First-principles data

Formula, Symmetry, Functional, Result
Zn2CuPt2Ti2Mg, P-4m2, r2SCAN meta-GGA, volume of the conventional unit cell 117.5 Å³; number of atoms in the cell 8; volume per atom 14.69 Å³
Rh5CoW6, P1, MACE-MPA-0 (machine-learned potential), volume of the conventional unit cell (Z = 1) 175.3 Å³
SnInAgTe4, I-4, HSE06 hybrid DFT, volume of the conventional unit cell (Z = 2) 493.2 Å³; volume per atom 35.23 Å³
MnFr2Cl6, Fm-3m, DFT (PBEsol), volume of the conventional unit cell 1092 Å³; number of formula units Z 4; volume per atom 30.33 Å³
cubic Laves phase Cr2Ta, -, LAK, volume of the conventional unit cell 339.3 Å³; number of formula units Z 8
K2PdF4, I4/mmm, DFT (PBEsol), volume of the conventional unit cell 236.5 Å³; number of formula units Z 2
MoGe2, Pnma, r2SCAN meta-GGA, volume of the conventional unit cell (Z = 4) 188.6 Å³; volume per atom 15.72 Å³
MnCoB, Fmmm, DFT (PBE), volume of the conventional unit cell (Z = 8) 213.4 Å³
TaSSe, P-6m2, DFT-LDA, volume of the conventional unit cell (6 atoms) 117.7 Å³; volume per atom 19.61 Å³
NbVO4, Imm2, MACE-MPA-0 (machine-learned potential), volume of the conventional unit cell 227.7 Å³; number of formula units Z 2
CdSiN2, I-42d, WC, volume of the conventional unit cell 188.0 Å³; number of formula units Z 4; volume per atom 11.75 Å³
SnPt2STe4Se, Cm, r2SCAN+D3(BJ), volume of the conventional unit cell 463.4 Å³; number of atoms in the cell 18; volume per atom 25.74 Å³